HSE predicts that SbSeO (I4/mmm, no. 139) has a unit cell volume of 228.4 Å³, a number of formula units Z of 4 and a volume per atom of 19.03 Å³.

HSE12 gives Pt6MnLi5 (Immm, no. 71) (remark: not the ground state) a unit cell volume of 332.6 Å³ and a number of formula units Z of 2.

r²SCAN gives LaBa5 (P4/mmm, no. 123) a unit cell volume of 353.1 Å³, a number of formula units Z of 1 and a volume per atom of 58.85 Å³.

GGA-PBEsol gives Co2P (Pnma, no. 62) a unit cell volume of 122.6 Å³ and a number of formula units Z of 4.